We ran r2SCAN meta-GGA on the V(O)–V(Hf) pair in ferroelectric orthorhombic hafnium oxide (remark: v_Hf–v_O(-6) may not be converged) and found that its metastable transition level (5-/6-) above Ev is 4.87 eV. We ran r2SCAN meta-GGA on Zn on Al's site next to Zr on Al's site in alpha-Al2O3 (R-3c) (remark: Zn_Al–Zr_Al(-3) has rearranged away from the named sites; some electrons of Zn_Al–Zr_Al(-3) may be the host's own) and found that its metastable triple acceptor level (2-/3-) above Ev is 7.00 eV. When Al on Si's site next to a vacancy of O in α-quartz SiO2 (P3221) is calculated with HSE06 hybrid DFT, the metastable donor level (+/0) above Ev is 4.20 eV, the metastable donor level (+/0) below Ec is 3.59 eV, the metastable acceptor level (0/-) above Ev is 3.57 eV and the metastable acceptor level (0/-) below Ec is 4.21 eV. We ran r2SCAN meta-GGA on the N(O)–C(O) pair in m-zirconia (remark: a level of C_O–N_O may be missing) and found that its metastable transition level (5+/4+) above Ev is 2.79 eV, its metastable transition level (4+/3+) above Ev is 0.43 eV, its metastable donor level (+/0) above Ev is 3.09 eV, its metastable acceptor level (0/-) above Ev is 2.92 eV, its metastable double acceptor level (-/2-) above Ev is 3.23 eV and its metastable triple acceptor level (2-/3-) above Ev is 2.40 eV.